r2SCAN+U shifted to the HSE06 gap gives Ba₂YWO₆ (C2/m, monoclinic) a calculated onset above band gap of 1.70 eV, an onset of direct absorption at 10 per μm of 2.69 eV, a direct absorption at 589 nm of 0.081 per μm and an efficiency of an ideal solar cell 0.5 μm thick by direct absorption of 5.0 %.